According to r2SCAN, La6Zn5In (space group Cmmm) has a density of states at the Fermi level of 1.11 per eV per atom.

At the r2SCAN level, Fe3NiIr4 (space group I4/mmm) shows a density of states at the Fermi level of 0.54 per eV per atom.

According to r2SCAN, Ni2Ga2Ge (space group P-3m1) has a density of states at the Fermi level of 0.27 per eV per atom.

According to r2SCAN, CaMgGe2 (space group Pnma) has a density of states at the Fermi level of 0.46 per eV per atom.

According to r2SCAN, MgMn4S8 (space group R-3m) has a density of states at the Fermi level of 0.23 per eV per atom.

According to r2SCAN, K3Na2AgF9 (space group C2/m) has a density of states at the Fermi level of 0.49 per eV per atom.

At the r2SCAN level, Sr6Au2N (space group P21/c) shows a density of states at the Fermi level of 0.55 per eV per atom.

According to r2SCAN, EuSn3 (space group Pm-3m) has a density of states at the Fermi level of 0.31 per eV per atom.